Within r2SCAN+U, CuF₈MnNa₂ in C2/m is found to have a Pugh ratio (K/G) of 2.69, a longitudinal wave speed c_L of 4.47 km/s, a transverse sound velocity of 2.23 km/s, a Debye velocity of 2.50 km/s, a Debye temp. of 320 K and a minimum phonon thermal conductivity of 0.92 W m⁻¹ K⁻¹.